{"compound": "VLi₂NaBr₆", "space_group": "R3, #146", "method": "r2SCAN+U+rVV10", "total magnetic moment per atom [Bohr magnetons per atom]": 0.20}